| Formula | Space group | Theory | Reflectance at 450 nm [%] | Reflectance at 550 nm [%] | Reflectance at 633 nm [%] | Reflectance at 650 nm [%] |
|---|---|---|---|---|---|---|
| Al2AuCo | P4/mmm | r2SCAN | 53 | 50 | 55 | 55 |